DFT results

rVV10 gives TaN2F4 (P-1, triclinic) (+1.5% uniaxial strain along [001]) a frequency of the lowest Γ-point optical mode (negative values denote imaginary frequencies) of 25.40 cm-1.

PET-OMat-S (machine-learned potential) predicts that Ru2AgCu3 (Amm2, orthorhombic) (at 6 GPa) has a frequency of the lowest Γ-point optical mode (negative values denote imaginary frequencies) of 58.66 cm-1.

SevenNet-0 (machine-learned potential) gives MgBi2N (P63/mmc) a frequency of the lowest Γ-point optical mode (negative values denote imaginary frequencies) of -349.6 cm-1.

r2SCAN+D3(BJ) gives HfZrSe2Te2 (P-3m1, trigonal) (-0.5% biaxial strain in the (0001) plane) a frequency of the lowest Γ-point optical mode (negative values denote imaginary frequencies) of 21.65 cm-1.